PbCl2-type barium bromide chloride (Pnma, #62) | r2SCAN+rVV10 | total magnetic moment per formula unit: 0.00 μB
cadmium ferrite (I4₁/amd, #141) | AM05 | total magnetic moment per formula unit: 0.00 μB